DFT results

ZnIn5S8 (F-43m) was studied in r2SCAN+rVV10, where its unit cell volume equals 1256 Å³ and its number of formula units Z equals 4.
tetragonal Ag1 Au2 Sn1 (P4/mmm, tetragonal) was studied in r2SCAN meta-GGA, where its unit cell volume (Z = 1) equals 77.50 Å³.
Within DFT-LDA, orthorhombic Si2 Te1 (Cmcm, orthorhombic) is found to have a unit cell volume of 296.3 Å³, a number of atoms in the cell of 12 and a volume per atom of 24.69 Å³.
LiSr2AlO4 (P21/m) was studied in DFT (PBE), where its unit cell volume (Z = 2) equals 214.1 Å³ and its volume per atom equals 13.38 Å³.
Within r2SCAN+D3(BJ), cadmium(II) telluride (CdTe) is found to have a unit cell volume of 275.0 Å³, a number of atoms in the cell of 8 and a volume per atom of 34.37 Å³.
BaLaCuO4 (I4mm) was studied in r2SCAN meta-GGA, where its unit cell volume (14 atoms) equals 196.2 Å³.
rhombohedral B1 Gd1 (R-3m, rhombohedral) was studied in r2SCAN meta-GGA, where its unit cell volume (hexagonal axes, Z = 6) equals 210.5 Å³.
monoclinic C3 Mn5 V1 (P2/m, monoclinic) was studied in r2SCAN meta-GGA, where its unit cell volume (18 atoms) equals 191.3 Å³.
Within DFT (PBEsol), orthorhombic Fe7 Ti2 (Fmmm, orthorhombic) is found to have a unit cell volume (36 atoms) of 422.6 Å³.
Within rev-vdW-DF2, tetragonal Cd1 Mg1 S2 (P4/mmm, tetragonal) is found to have a unit cell volume of 76.65 Å³ and a number of formula units Z of 1.
monoclinic Cu8 S4 Te1 (Cm, monoclinic) was studied in r2SCAN meta-GGA, where its unit cell volume equals 466.7 Å³ and its number of formula units Z equals 2.
Within r2SCAN meta-GGA, hexagonal Al3 C6 Ti4 (P63/mmc, hexagonal) is found to have a unit cell volume of 274.8 Å³ and a number of atoms in the cell of 26.
Within r2SCAN meta-GGA, BaCdBiBr (P4/nmm) is found to have a unit cell volume (Z = 2) of 264.6 Å³.
Within SG4, SrZrF6 (Fm-3m) is found to have a unit cell volume of 696.4 Å³, a number of formula units Z of 4 and a volume per atom of 21.76 Å³.
Within optB86b-vdW, orthorhombic Ag1 Cu1 I2 (Pccm, orthorhombic) is found to have a unit cell volume of 231.5 Å³ and a number of atoms in the cell of 8.
Within AM05, tetragonal Cu1 Fe1 Ta2 (P4/mmm, tetragonal) is found to have a unit cell volume (Z = 1) of 56.77 Å³ and a volume per atom of 14.19 Å³.
hexagonal Hf2 Sn1 (P63/mmc, hexagonal) was studied in r2SCAN meta-GGA, where its unit cell volume (6 atoms) equals 127.9 Å³ and its volume per atom equals 21.32 Å³.
Within HSE06+D3, trigonal Bi4 Sb2 Se3 (P-3m1, trigonal) is found to have a unit cell volume of 269.7 Å³ and a number of formula units Z of 1.
Within r2SCAN meta-GGA, YPt2Si (Pnma) is found to have a unit cell volume (Z = 4) of 279.0 Å³.
Within r2SCAN meta-GGA, ScBeAlC2 (P21/m) is found to have a unit cell volume (10 atoms) of 104.3 Å³.
tetragonal Co1 O4 Sb2 (P42/m, tetragonal) was studied in r2SCAN+U, where its unit cell volume equals 435.1 Å³, its number of formula units Z equals 4 and its volume per atom equals 15.54 Å³.
Within SOGGA11, cubic Hf3 O8 Sn1 (P-43m, cubic) is found to have a unit cell volume (Z = 1) of 132.0 Å³.
Within DFT (PBEsol), 4H-SiC (P63mc) is found to have a unit cell volume of 82.80 Å³, a number of atoms in the cell of 8 and a volume per atom of 10.35 Å³.
rhombohedral La2 Pt1 Se1 (R-3m, rhombohedral) was studied in r2SCAN meta-GGA, where its unit cell volume (hexagonal axes) equals 343.9 Å³ and its number of formula units Z equals 3.
monoclinic B5 Cd1 K3 O10 (P21/c, monoclinic) was studied in r2SCAN meta-GGA, where its unit cell volume equals 1024 Å³ and its number of atoms in the cell equals 76.
tetragonal O4 Si1 Sn1 (I-4, tetragonal) was studied in DFT (PBEsol), where its unit cell volume equals 214.4 Å³ and its number of formula units Z equals 2.
CeCo2B2C (I4/mmm) was studied in DFT (PBEsol), where its unit cell volume (12 atoms) equals 127.8 Å³.
Within DFT (PBEsol), half-Heusler TiPdSn (F-43m) is found to have a unit cell volume (12 atoms) of 230.4 Å³ and a volume per atom of 19.20 Å³.
tetragonal Au2 Ru1 Y3 (P4/mmm, tetragonal) was studied in DFT (PBEsol), where its unit cell volume equals 127.1 Å³ and its number of formula units Z equals 1.
Within r2SCAN meta-GGA, rhombohedral Mn3 Na4 Se8 Ti1 (R-3m, rhombohedral) is found to have a unit cell volume (hexagonal axes) of 1035 Å³, a number of atoms in the cell of 48 and a volume per atom of 21.56 Å³.
trigonal C1 Hf2 N3 Zr2 (P-3m1, trigonal) was studied in optB86b-vdW, where its unit cell volume equals 96.00 Å³ and its number of atoms in the cell equals 8.
Within DFT (PBEsol), sphalerite (zinc(II) sulfide) is found to have a unit cell volume of 153.9 Å³ and a number of formula units Z of 4.